Simulation summary

| formula | symmetry | functional | density of states at the Fermi level [per eV per atom] |
|---|---|---|---|
| CoIr3 | No. 139 | DFT (r2SCAN) | 0.73 |